First-principles data

- BiMn4Se8 (R-3m, No. 166): r2SCAN+rVV10 PDOS(EF) of bismuth 6s orbitals per eV per atom of Bi 0.018, PDOS(EF) of bismuth 6p orbitals per eV per atom of Bi 0.072, PDOS(EF) of manganese 3d orbitals per eV per atom of Mn 0.26, PDOS(EF) of selenium 4p orbitals per eV per atom of Se 0.33
- Ge-fresnoite (barium titanium germanate) (P4bm, No. 100): DFT-r2SCAN hole effective mass in the ab plane 3.2 m_0
- a-Al2O3, Al_i, site-averaged: DFT-HSE06 (remark: this method failed its lab check; a learned potential made the glass) Hubbard correlation energy U_eff of the center with charge +2 -0.41 eV
- YSc3 (P63/mmc, No. 194): DFT-r2SCAN PDOS(EF) of yttrium 4d orbitals per eV per atom of Y 0.75, PDOS(EF) of scandium 3d orbitals per eV per atom of Sc 0.74
- Li2CaHfF8 (I-4, No. 82): DFT-r2SCAN average self-force constant of Li 70 N/m, average self-force constant of Ca 156 N/m, average self-force constant of Hf 460 N/m, average self-force constant of F 124 N/m
- Zr3Ru3Ge2Si (P-62m, No. 189): DFT-r2SCAN single-crystal elastic constant C11 331 GPa, single-crystal elastic constant C12 126 GPa, single-crystal elastic constant C13 139 GPa, single-crystal elastic constant C33 290 GPa, single-crystal elastic constant C44 116 GPa
- Zn4AuCu (P4/mmm): DFT-r2SCAN cell volume per atom 14 Å³ per atom
- CsHgTlCl6 (P312, No. 149), +1% axial strain in the [11-20] direction: AM05 theoretical Eg^dir 2.160 eV